Calculations on RuCl2F6 (space group No. 148) with r²SCAN+D3(BJ) (remark: another spin order may be lower) yield a magnetic moment of 2.00 μB per formula unit.